DFT results

[r2SCAN with HSE06 band edges] Ba3F10Hf (space group Cmcm, orthorhombic), niobium incorporated on the hafnium sublattice: full width at half maximum of the emission band at room temperature for hole capture at charge 0 = 0.71 eV
[r2SCAN+rVV10] Sc5Sb4Te (space group I4/m), (310) surface, ending in Sc5Sb4Te over Sc5Sb4Te: average surface stress (f_xx + f_yy)/2 (positive in tension) = 1.5 N/m
[DFT-r2SCAN] NbNiTi2 (space group P4/mmm, tetragonal): magnitude of e²qQ/h at the Nb site = 29.5 MHz, maximum niobium nuclear quadrupole resonance (NQR) frequency = 4.92 MHz, principal component of the electric field gradient at the nickel site = -3.01 ×10²¹ V/m², η_Q(Ni) = 0.00, magnitude of e²qQ/h at the Ni site = 11.8 MHz, maximum nickel nuclear quadrupole resonance (NQR) frequency = 5.90 MHz
[r2SCAN+rVV10 shifted to the HSE06 gap] BaBiIMg (space group R-3m, rhombohedral): long-wavelength index of refraction = 2.66, optical permittivity ε_opt = 7.07, refractive index at 589 nm = 3.34, zero-frequency electronic birefringence Δn(0) = 0.078, refractive-index anisotropy at 589 nm = 0.426, photon energy at which the direct absorption coefficient reaches 1 μm⁻¹ = 1.96 eV
[DFT-r2SCAN] Chevrel-phase Mo3S4: reflectivity for light of wavelength 450 nm = 41 %, reflectivity for light of wavelength 550 nm = 41 %, reflectivity for light of wavelength 633 nm = 41 %, reflectivity for light of wavelength 650 nm = 41 %
[DFT-PBEsol] ZnNbF6 (space group P312), (11-20) surface, 12.5 Å film: mean density of states in a window of roughly ±0.2 eV centred on E_F = 1.258 states/eV per atom
[r2SCAN with HSE06 band edges] BaSr3O4 (space group Cmmm), interstitial Sr, in the growth that favours it most (remark: further charges may be stable): formation energy in the +2 charge state with the Fermi level at the valence band maximum = -1.82 eV, formation energy in the +1 charge state with the Fermi level at the valence band maximum = 1.87 eV
[PET-OMAD-S (machine-learned potential)] InGa3N3As (space group Cm): frequency of the lowest Γ-point optical mode (negative values denote imaginary frequencies) = 73.73 cm^-1
[r2SCAN+U] cubic perovskite LaNiO3: magnetisation μ_0M = 0.21 T, spin polarisation at the Fermi level = 100 %
[r2SCAN+rVV10] Cs2PSbSr2 (space group P4mm, tetragonal): cell volume per atom = 42.5 Å³/atom
[DFT-r2SCAN] Cu2HgSiTe2Se2 (space group C2): calculated band-gap energy = 0.20 eV
[DFT-r2SCAN] Ga3MoTi4 (space group I4/mmm, tetragonal): K_0 = 143 GPa
[DFT-r2SCAN] BaCs2O7V2 (space group R-3m, rhombohedral): cell volume per atom = 23.7 Å³/atom
[DFT-r2SCAN] Ba3Ir2O9Sr(110) surface (space group C2/c, monoclinic), a half layer of Ba2Sr2 termination above O: average surface stress (f_xx + f_yy)/2 (positive in tension) = 1.1 N/m
[DFT-r2SCAN] PtScZn(130) surface (space group Cmcm, orthorhombic), Pt termination above Sc: Δz of surface Pt (positive away from the slab center) = -0.22 angstrom
[r2SCAN with spin–orbit coupling] BaO5Ti2 (space group C2/m, monoclinic), hole-type charge carriers: thermoelectric power at 600 K and a carrier density of 1e+18 cm⁻³ = 717 μV K⁻¹, thermoelectric power at 600 K and a carrier density of 1e+19 cm⁻³ = 518 μV K⁻¹, thermoelectric power at 600 K and a carrier density of 1e+20 cm⁻³ = 320 μV K⁻¹, thermoelectric power at 600 K and a carrier density of 1e+21 cm⁻³ = 122 μV K⁻¹
[DFT-r2SCAN] Hg2ILiO6 (space group R-3, rhombohedral): η_Q(O) = 0.51, magnitude of e²qQ/h at the O site = 8.21 MHz, maximum oxygen nuclear quadrupole resonance (NQR) frequency = 2.35 MHz
[OFR2] GeO6Sr2Ti (space group Fm-3m, cubic): cell volume per atom = 11.4 Å³/atom
[r2SCAN+rVV10] C21H12ClN3O (space group P-1): number of electrons in occupied 2p states per C atom = 2.6, band center ε_2p − E_VBM of occupied C states = -5.11 eV, number of electrons in occupied 1s states per H atom = 0.7, band center ε_1s − E_VBM of occupied H states = -6.07 eV, number of electrons in occupied 2p states per O atom = 4.0, band center ε_2p − E_VBM of occupied O states = -5.33 eV
[r2SCAN+rVV10] C12H16N6O20Zn (space group P-1, triclinic): hole effective mass along the c axis = 1.6 m_0
[r2SCAN+U] Ca2F8Np (space group I4/mmm, tetragonal): magnetisation μ_0M = 0.21 T
[r2SCAN+U] CuFe3O12Sr4 (space group Im-3m, cubic): reflectivity for light of wavelength 450 nm = 35 %, reflectivity for light of wavelength 550 nm = 23 %, reflectivity for light of wavelength 633 nm = 18 %, reflectivity for light of wavelength 650 nm = 20 %
[r2SCAN+rVV10] GeLa2Te (space group R-3m, rhombohedral): imaginary dielectric function ε_2 (interband only) at 0.5 eV = 16, imaginary dielectric function ε_2 (interband only) at 0.75 eV = 13, imaginary dielectric function ε_2 (interband only) at 1 eV = 12, imaginary dielectric function ε_2 (interband only) at 1.25 eV = 12, imaginary dielectric function ε_2 (interband only) at 1.5 eV = 12, imaginary dielectric function ε_2 (interband only) at 2 eV = 6.7
[r2SCAN+U] CuCd(SeO3)2 (space group P21/c): magnetisation μ_0M = 0.082 T
[DFT-r2SCAN] CdTe2 (space group Pa-3, cubic): E_form = -0.31 eV per atom
[DFT-r2SCAN] kappa-Mo4PZr9: E_form = -0.29 eV per atom
[DFT-r2SCAN] SrMgF4 (space group P21): E_hull = 16 meV atom⁻¹, atomization energy per atom = 5.19 eV per atom, crystallographic density D_x = 3.94 g cm⁻³ [measured: SrMgF4 (Cmcm): density = 3.9 g/cm³ (X-ray density, X-ray powder diffraction)]
[DFT-r2SCAN] Cr (space group Im-3m, cubic): E_form = 0.00 eV per atom
[r2SCAN+rVV10] Ga3GdZn (space group Pm-3m, cubic) (remark: the magnetic order is undecided): site magnetic moment (max.) = 7.10 μB, magnetisation μ_0M = 0.29 T, magnitude of the spin polarization at the Fermi level = 1 %, energy change from FM to the most stable non-FM ordering = -17 meV per magnetic atom
[DFT-r2SCAN] Ca4AuZn3 (space group Pmm2): 3d-projected local density of states at the Fermi level per eV per calcium atom = 0.65, 5d-projected local density of states at the Fermi level per eV per gold atom = 0.042, 3d-projected local density of states at the Fermi level per eV per zinc atom = 0.006
[DFT-r2SCAN] Al12CaO19 (space group P63mc, hexagonal): one-dimensional rms displacement of Ca atoms at 0 K = 0.063 angstrom, one-dimensional rms displacement of Al atoms at 0 K = 0.042 angstrom, one-dimensional rms displacement of O atoms at 0 K = 0.050 angstrom
[DFT-r2SCAN] CaCuMg6O8 (space group P4/mmm, tetragonal): E_form = -2.63 eV per atom